Calculated properties

Crystal & Symmetry & Method & Lanthanum electric field gradient (V$_{zz}$) [×10²¹ V/m²] & Asymmetry parameter η of the La EFG tensor & Magnitude of the La quadrupole coupling constant [MHz] & Highest La NQR frequency [MHz] & tin electric field gradient (V$_{zz}$) [×10²¹ V/m²] & Asymmetry parameter η of the Sn EFG tensor \\
\hline
LaPt$_2$SnSb & P4/nmm & DFT-r2SCAN & 2.59 & 0.00 & 12.9 & 2.77 & -10.4 & 0.00 \\